Simulation summary

Ti2PdPtZn4 (P-4m2, no. 115)
functional: r2SCAN
conventional cell volume (8 atoms): 116.2 Å³

Ti6Ru7Sb3 (P3m1, no. 156)
functional: r2SCAN
unit cell volume (16 atoms): 262.1 Å³
volume per atom: 16.38 Å³

In2AlSb3 (P3m1, no. 156)
functional: PET-OMAD-S (machine-learned potential)
unit cell volume: 195.9 Å³
number of atoms in the cell: 6

W5MoSi2 (P-4m2, no. 115)
functional: PET-MAD-S 1.6 (machine-learned potential)
conventional cell volume: 118.4 Å³
number of formula units Z: 1

In2PbCl2Br2 (C2/m, no. 12)
functional: LDA
remark: doubtful: it relaxed to a cell whose proportions differ from the given one's by over 8%
conventional cell volume (Z = 2): 418.5 Å³

AgPtPS2 (Cmc2_1, no. 36)
functional: rev-vdW-DF2
unit-cell volume: 368.4 Å³
number of formula units Z: 4

In3AlSb2As2 (R3m, no. 160)
functional: HSE06
volume of the unit cell (hexagonal axes): 724.6 Å³
number of formula units Z: 3

HfCuGeSi (P4/nmm)
functional: HSEsol
unit cell volume: 122.6 Å³
number of atoms in the cell: 8
volume per atom: 15.32 Å³